DFT results

We ran r2SCAN + SOC on n-type carriers in As4Se3 (R-3m, #166) (remark: The undoped crystal's own electrons and holes change the coefficient by 10 μV/K or more up to 10¹⁹ per cm³ at 300 K, up to 10²⁰ at 600 K and up to 10²⁰ at 900 K, and the second set's often at heavier doping and lower temperature too. Those values hang on the gap, and on giving electrons and holes the same relaxation time. r2SCAN usually makes a gap too narrow. HSE06 gives these bands a gap of 0.14 eV) and found that its highest power factor over relaxation time (300 K) is 31 ×10¹⁰ W/(m K² s), its highest power factor over relaxation time (600 K) is 70 ×10¹⁰ W/(m K² s) and its highest power factor over relaxation time (900 K) is 100 ×10¹⁰ W/(m K² s).

We ran DFT (r2SCAN) on Sr3Au4Sn7 (C2/m, #12) and found that its nearest neighbours (Au–Sn) is 2.74 Å, its nearest neighbours (Sr–Sn) is 3.39 Å and its nearest neighbours (Sr–Au) is 3.41 Å.

We ran r2SCAN+rVV10 on a-TiO2-Ta2O5 (molar ratio 95.3:4.7) (remark: a learned potential made the glass) and found that its density is 4.426 g/cm³, its Young's modulus is 113.300 GPa, its mean coordination of the cations is 5.656, its mean bond length is 1.945 Å and its formation energy is -3.259 eV/atom.

We ran r2SCAN+U on Ra2CoMoO6 (Fm-3m, #225) and found that its electron density of states mass is 4.6 m_e, its effective density of conduction states at 300 K is 2.5e+20 per cm³, its distance to the next conduction band of its spin is 0.22 eV, its hole mass is 4.9 m_e, its hole density of states mass is 8.7 m_e and its effective density of valence states at 300 K is 6.5e+20 per cm³.

We ran G0W0 from r2SCAN (with r2SCAN's spin-orbit coupling added) on BaZnO2 (P3_121, #152) and found that its calculated excess of the least direct gap over the band gap by G0W0 with spin-orbit coupling is 0.02 eV.

When Sr3AsN (Imma) is calculated with r2SCAN+rVV10, the quadrupole coupling size (N) is 0.164 MHz and the highest NQR line (N) is 0.149 MHz.

We ran PET-OMat-S (machine-learned potential) on Hg4MgSe4Te (Imm2, #44) and found that its lowest optical phonon at the zone centre (negative if imaginary) is 19.46 cm⁻¹.

When Sc3TiN2 (P6_3/mmc, #194) (at 6 gigapascals) is calculated with DFT-PBEsol, the volume is 13.8 Å³ per atom.

When delafossite YCuO2 (R-3m, #166) is calculated with DFT (r2SCAN), the mean screening shift of O 1s is 1.51 eV.

We ran DFT (r2SCAN) on CuAl2-type Mo2B and found that its wavelength (dip in reflectance) is 440 nm and its reflectance (dip in reflectance) is 52 %.

When RbBiS2 (R-3m) is calculated with r2SCAN+rVV10, the mean on site force constant (Rb) is 38 N/m, the mean on site force constant (Bi) is 89 N/m and the mean on site force constant (S) is 71 N/m.

We ran r2SCAN+rVV10 on CsPaSb2 (R-3m, #166) and found that its electrons per atom (filled shells, Cs 5p) is 6.0, its band centre from the valence band top (filled shells, Cs 5p) is -9.05 eV, its electrons per atom (filled shells, Pa 6d) is 2.9, its electrons per atom (filled shells, Pa 5f) is 1.6, its band centre from the valence band top (filled shells, Pa 5f) is -0.43 eV and its electrons per atom (filled shells, Sb 5s) is 1.5.

We ran DFT (r2SCAN) on MgZn7O8 (P3m1, #156) and found that its nearest neighbours (Mg–O) is 1.96 Å and its nearest neighbours (Zn–O) is 1.97 Å.

When C18H4Cl4As4S4 (P-1, #2) (at 1 gigapascals) is calculated with rVV10, the calculated smallest direct gap is 0.894 eV.

We ran DFT (r2SCAN) on CaBiPuO6 (P-31c, #163) and found that its magnetisation is 0.085 T.

When Nb2Rh3Zn (P4/mmm, #123) is calculated with DFT (r2SCAN), the states at the Fermi level is 0.74 per eV per atom.

When CrNbO4 (P2/c) is calculated with r2SCAN+U shifted to the HSE06 gap, the onset of direct absorption at 1 per μm is 3.73 eV, the calculated onset above band gap is 0.23 eV, the onset of direct absorption at 10 per μm is 4.28 eV, the direct absorption at 589 nm is 0.00 per μm and the efficiency of an ideal solar cell 0.5 μm thick by direct absorption is 0.4 %.

When V3O5F (Amm2, #38) is calculated with r2SCAN+U, the volume is 10.2 Å³ per atom.

When Li2Pt3As (R-3m) is calculated with DFT (r2SCAN), the shear modulus is 54 GPa and the Young's modulus is 142 GPa.

We ran r2SCAN+rVV10 on Ag4Cl5 (P-1, #2) and found that its mean Bader basin volume (Ag) is 18.3 Å³ and its mean Bader basin volume (Cl) is 24.2 Å³.

We ran r2SCAN+rVV10 on C17H16O5 (P-1) and found that its mean Bader charge (C) is 0.28 e, its mean Bader charge (H) is 0.06 e and its mean Bader charge (O) is -1.17 e.

When hole carriers in pyrochlore-type In2Si2O7 is calculated with r2SCAN + SOC, the highest power factor over relaxation time (300 K) is 29 ×10¹⁰ W/(m K² s), the highest power factor over relaxation time (600 K) is 39 ×10¹⁰ W/(m K² s) and the highest power factor over relaxation time (900 K) is 39 ×10¹⁰ W/(m K² s).

We ran DFT (r2SCAN) on Ni7As (Fm-3m, #225) and found that its interband ε2 (3 eV) is 11 and its interband ε2 (5 eV) is 7.7.

We ran hybrid DFT (HSE06) on Cu5FeO8 (F-43m, #216) and found that its highest vibration at Γ, without the longitudinal shift, in HSE06 is 675 cm⁻¹, its strength of the strongest infrared line in HSE06 is 7493 km/mol per formula unit, its strength per volume of all the infrared lines in HSE06 is 72.34 km/mol per Å³, its share of the strongest infrared line in the strength of all, in HSE06 is 74 % and its frequency of the strongest infrared line in HSE06 is 414 cm⁻¹.

When AgZnGa3 (Cmcm) is calculated with DFT (r2SCAN), the volume is 17.7 Å³ per atom.

We ran r2SCAN+rVV10 on C4H4IN3 (Cmce) and found that its distance to the next valence band is 0.00 eV.

When a-ZrO2-Al2O3-La2O3 (molar ratio 67.5:24.5:7.9) is calculated with r2SCAN+rVV10 (remark: a learned potential made the glass), the density is 4.84 g/cm³.

We ran r2SCAN+U on Cs2AgCeBr6 (Fm-3m, #225) and found that its bulk over shear modulus is 2.81, its longitudinal sound speed is 2.80 km/s, its transverse sound speed is 1.37 km/s, its mean sound speed is 1.54 km/s, its Debye temperature is 137 K and its minimum lattice thermal conductivity is 0.27 W/(m K).

When BaCaTa2O7 (Immm) is calculated with DFT (r2SCAN), the electron Frohlich coupling is 2.78, the electron polaron binding is 198 meV, the electron polaron mass is 1.5 m_e, the hole Frohlich coupling is 6.38 and the mean longitudinal polar phonon is 71 meV.

When YIr2Ge2 (P4/nmm) is calculated with DFT (r2SCAN), the electrons per atom (filled shells, Y 4d) is 2.0, the band centre from the Fermi level (filled shells, Y 4d) is -2.81 eV, the electrons per atom (filled shells, Ir 5d) is 8.1, the band centre from the Fermi level (filled shells, Ir 5d) is -3.16 eV, the electrons per atom (filled shells, Ge 4s) is 1.3 and the band centre from the Fermi level (filled shells, Ge 4s) is -9.72 eV.

We ran r2SCAN+rVV10 with HSE06 band edges on Fddd Sc2Te3(001) on Pm-3m BaSnO3(110) and found that its valence offset (film less substrate) is 3.38 eV and its conduction offset (film less substrate) is 1.12 eV.

When gallium substituting for aluminum (GaAl) in Ti3Mo3PtAl (R3, #146) (1-in-4 replacement) is calculated with DFT (r2SCAN), the substitution energy is -0.05 eV.